Calculated properties

Au6 Ga1 Mn2 [P4₂/mnm] | r²SCAN | Vzz(Mn): 0.78 ×10²¹ V/m² | η of the EFG at Mn: 0.51 | Mn NQCC (absolute value): 6.25 MHz | Mn NQR frequency ν_NQR (highest line): 1.79 MHz | Vzz(Ga): -2.70 ×10²¹ V/m² | η of the EFG at Ga: 0.61
Sc2Ti2SbAs [I4mm] | r²SCAN | Vzz(Ti): -2.53 ×10²¹ V/m² | η of the EFG at Ti: 0.14 | Ti NQCC (absolute value): 15.1 MHz | Ti NQR frequency ν_NQR (highest line): 3.23 MHz | Vzz(Sb): 4.60 ×10²¹ V/m² | η of the EFG at Sb: 0.11
Ba4 S2 Se1 Te1 [P2/m] | r2SCAN+rVV10 | Vzz(Te): 2.01 ×10²¹ V/m² | η of the EFG at Te: 0.43 | Vzz(Se): 1.87 ×10²¹ V/m² | η of the EFG at Se: 0.37
Ni3Pt4B2 [C2/m] | r²SCAN | Vzz(B): 0.48 ×10²¹ V/m² | η of the EFG at B: 0.46 | B NQCC (absolute value): 0.476 MHz | B NQR frequency ν_NQR (highest line): 0.246 MHz
Ca7 Mn5 O23 Sr1 Ti3 [P1] | r2SCAN+U | Vzz(Sr): 3.94 ×10²¹ V/m² | η of the EFG at Sr: 0.61 | Sr NQCC (absolute value): 29.1 MHz | Sr NQR frequency ν_NQR (highest line): 4.70 MHz
BaCuAuSn2 [I-4m2] | r²SCAN | Vzz(Ba): -0.27 ×10²¹ V/m² | η of the EFG at Ba: 0.00 | Ba NQCC (absolute value): 1.56 MHz | Ba NQR frequency ν_NQR (highest line): 0.779 MHz | Vzz(Cu): -1.02 ×10²¹ V/m² | η of the EFG at Cu: 0.00
Ca1 O8 P2 Pu1 [C2/m] | r2SCAN+U | Vzz(Ca): -4.68 ×10²¹ V/m² | η of the EFG at Ca: 0.57 | Ca NQCC (absolute value): 4.61 MHz | Ca NQR frequency ν_NQR (highest line): 0.955 MHz | Vzz(P): -3.36 ×10²¹ V/m² | η of the EFG at P: 0.36
C₂₂H₂₄N₄O₄Zn [P1̄] | r2SCAN+rVV10 | Vzz(Zn): -3.28 ×10²¹ V/m² | η of the EFG at Zn: 0.56 | Zn NQCC (absolute value): 9.67 MHz | Zn NQR frequency ν_NQR (highest line): 2.75 MHz
C12H20N2O [P21] | r2SCAN+rVV10 | Vzz(O): 15.5 ×10²¹ V/m² | η of the EFG at O: 0.99 | O NQCC (absolute value): 9.61 MHz | O NQR frequency ν_NQR (highest line): 2.55 MHz
La2Ni4AuSn3 [P-4m2] | r²SCAN | Vzz(La): -2.28 ×10²¹ V/m² | η of the EFG at La: 0.32 | La NQCC (absolute value): 11.4 MHz | La NQR frequency ν_NQR (highest line): 2.41 MHz
Ag12 Al6 Zn1 [R3̄] | r²SCAN | Vzz(Zn): -0.88 ×10²¹ V/m² | η of the EFG at Zn: 0.00 | Zn NQCC (absolute value): 2.60 MHz | Zn NQR frequency ν_NQR (highest line): 0.779 MHz | Vzz(Al): -0.31 ×10²¹ V/m² | η of the EFG at Al: 0.92
Ta1 Zn1 Zr2 [Pmmm] | r²SCAN | Vzz(Zr): 1.82 ×10²¹ V/m² | η of the EFG at Zr: 1 | Zr NQCC (absolute value): 7.75 MHz | Zr NQR frequency ν_NQR (highest line): 2.05 MHz | Vzz(Ta): -17.6 ×10²¹ V/m² | η of the EFG at Ta: 0.83
Li3 Pu3 S8 V1 [R3̄m] | r²SCAN | Vzz(Li): 0.03 ×10²¹ V/m² | Vzz(V): 5.70 ×10²¹ V/m² | η of the EFG at V: 0.00 | V NQCC (absolute value): 7.17 MHz | V NQR frequency ν_NQR (highest line): 1.54 MHz
C₁₀H₂₄Br₆Ga₂P₂ [P1̄] | r2SCAN+rVV10 | Vzz(Ga): -3.36 ×10²¹ V/m² | η of the EFG at Ga: 0.43 | Ga NQCC (absolute value): 13.9 MHz | Ga NQR frequency ν_NQR (highest line): 7.17 MHz | Vzz(P): -3.54 ×10²¹ V/m² | η of the EFG at P: 0.57
La1 Mn2 O12 Sr3 W2 [P1] | r2SCAN+U | Vzz(La): -11.4 ×10²¹ V/m² | η of the EFG at La: 0.68 | La NQCC (absolute value): 57.0 MHz | La NQR frequency ν_NQR (highest line): 11.6 MHz
Ag1 Mg8 Pt2 [Imm2] | r²SCAN | Vzz(Ag): -4.13 ×10²¹ V/m² | η of the EFG at Ag: 0.59